Computed values

Calculations on the (100) face of Wadsley–Roth Nb9VO25 with r2SCAN meta-GGA yield an adsorption energy of H2O at a cation site of -0.93 eV, an adsorption energy of NH3 at a cation site of -1.19 eV and an adsorption energy difference (H2O minus NH3) at a metal or metalloid cation site of 0.26 eV.

Calculations on the (010) face of Cu2Ni2TeO6 [C2/m] (on: cation) with r2SCAN+U yield an adsorption energy of H2O at a cation site of -1.00 eV, an adsorption energy of NH3 at a cation site of -1.23 eV and an adsorption energy difference (H2O minus NH3) at a metal or metalloid cation site of 0.23 eV.